DFT results

the study of adsorption in HSE06 (starting from r2SCAN's structures) predicts that monoclinic Li₂Cd₃O₄(001) (C2/m) (remark: at this coverage) has a ΔE_H* (HSE06) of -0.11 eV.